We ran DFT (r2SCAN) on Ca₃TeO₆ in R-3, rhombohedral (600 K) and found that its κ_lat (a axis) is 4.5 W/mK, its κph ∥ b is 4.5 W/mK and its c-axis lattice thermal conductivity is 4.2 W/mK.

We ran r²SCAN+rVV10 on SnMgCu₂Te₄ in I-4, tetragonal (300 K) and found that its lattice thermal conductivity is 6.4 W/mK, its lattice thermal conductivity without isotope scattering is 6.5 W/mK, its polycrystalline lattice thermal conductivity (100 nm grain size) is 2.9 W/mK, its phononic thermal diffusivity is 4.7 mm²/s, its CV/V is 1.35 MJ/(m³ K) and its heat-capacity-weighted mean anharmonic linewidth relative to frequency (%) is 1.5.

When Ga₂S₃ in Imm2, orthorhombic (300 K) is calculated with DFT (r2SCAN), the κ_lat (a axis) is 22 W/mK, the κph ∥ b is 10 W/mK and the c-axis lattice thermal conductivity is 9.2 W/mK.

We ran DFT (r2SCAN) on GaSi3C3N in Pm (at 300 K) and found that its lattice thermal conductivity is 160 W/mK, its lattice thermal conductivity without isotope scattering is 170 W/mK, its polycrystalline lattice thermal conductivity (100 nm grain size) is 39 W/mK, its phononic thermal diffusivity is 69 mm²/s, its CV/V is 2.27 MJ/(m³ K) and its heat-capacity-weighted mean anharmonic linewidth relative to frequency (%) is 0.22.